Calculations on Ca$_2$Zn$_3$InAl$_4$ (space group P$\bar{4}$m2, tetragonal) with r²SCAN yield a states at the Fermi level per eV per atom of its element (Ca 3d) of 0.30, a states at the Fermi level per eV per atom of its element (Zn 3d) of 0.011, a states at the Fermi level per eV per atom of its element (In 5s) of 0.025, a states at the Fermi level per eV per atom of its element (In 5p) of 0.20 and a states at the Fermi level per eV per atom of its element (Al 3p) of 0.36.
Calculations on Pd$_8$AgTe$_2$ (space group Cm, monoclinic) with r²SCAN yield a states at the Fermi level per eV per atom of its element (Pd 4d) of 0.41, a states at the Fermi level per eV per atom of its element (Ag 4d) of 0.075, a states at the Fermi level per eV per atom of its element (Te 5s) of 0.087 and a states at the Fermi level per eV per atom of its element (Te 5p) of 0.54.
With r²SCAN, we obtain for Ho$_5$In$_3$ (space group P6$_3$/mcm, hexagonal) a states at the Fermi level per eV per atom of its element (Ho 5d) of 1.19, a states at the Fermi level per eV per atom of its element (In 5s) of 0.026 and a states at the Fermi level per eV per atom of its element (In 5p) of 0.94.
With r²SCAN, we obtain for Pd$_8$Au$_2$Se (space group Imm2, orthorhombic) a states at the Fermi level per eV per atom of its element (Pd 4d) of 0.40, a states at the Fermi level per eV per atom of its element (Au 5d) of 0.20 and a states at the Fermi level per eV per atom of its element (Se 4p) of 0.49.
Calculations on Y$_5$Sn$_3$Ge (space group P6$_3$/mcm, hexagonal) with r²SCAN yield a states at the Fermi level per eV per atom of its element (Y 4d) of 0.60, a states at the Fermi level per eV per atom of its element (Sn 5s) of 0.009, a states at the Fermi level per eV per atom of its element (Sn 5p) of 0.25, a states at the Fermi level per eV per atom of its element (Ge 4s) of 0.010 and a states at the Fermi level per eV per atom of its element (Ge 4p) of 0.37.
With r²SCAN, we obtain for La$_7$Pt$_5$Ag (space group Cmcm, orthorhombic) a states at the Fermi level per eV per atom of its element (La 5d) of 0.78, a states at the Fermi level per eV per atom of its element (La 4f) of 0.092, a states at the Fermi level per eV per atom of its element (Pt 5d) of 0.064 and a states at the Fermi level per eV per atom of its element (Ag 4d) of 0.032.
Calculations on Zn$_5$Ga$_6$Al (space group C2/m, monoclinic) with r²SCAN yield a states at the Fermi level per eV per atom of its element (Zn 3d) of 0.011, a states at the Fermi level per eV per atom of its element (Ga 4s) of 0.088, a states at the Fermi level per eV per atom of its element (Ga 4p) of 0.28 and a states at the Fermi level per eV per atom of its element (Al 3p) of 0.20.
With r²SCAN, we obtain for Ca2ScPt4Si3 (space group P-4m2) a states at the Fermi level per eV per atom of its element (Ca 3d) of 0.30, a states at the Fermi level per eV per atom of its element (Sc 3d) of 0.55, a states at the Fermi level per eV per atom of its element (Pt 5d) of 0.29 and a states at the Fermi level per eV per atom of its element (Si 3p) of 0.39.